Task: estimate the r2SCAN shifted to the HSE06 gap result for the calcium palladium oxide CaPdO3 (#148).
Answer: ordinary-ray index of refraction at a wavelength of 589 nm 2.65 and nc(589 nm) 2.40